First-principles data

We ran r2SCAN+rVV10 and r2SCAN on Al4P6S18 (C2) and found that its largest shear thickness coupling k2 is 0.2 %, its largest clamped film e31f is 0.13 C/m² and its largest harvesting figure is 0.17 GPa. We ran r2SCAN+rVV10 on SnAgSbSe3 (P21/m) and found that its formation energy is -0.2 eV per atom. We ran r2SCAN+rVV10 on Cs5RbH6 (C2/m) and found that its electrons per atom (filled shells, Cs 5p) is 6.0, its band centre from the valence band top (filled shells, Cs 5p) is -8.41 eV, its electrons per atom (filled shells, Rb 4p) is 6.0, its band centre from the valence band top (filled shells, Rb 4p) is -10.80 eV, its electrons per atom (filled shells, H 1s) is 1.6 and its band centre from the valence band top (filled shells, H 1s) is -0.66 eV. When CaSnF6 (P312) is calculated with r2SCAN meta-GGA, the energy above hull is 7 meV/atom, the cohesive energy is 4.64 eV/atom, the density is 3.72 g/cm³ and the formation energy with spin-orbit coupling is -3.310 eV/atom.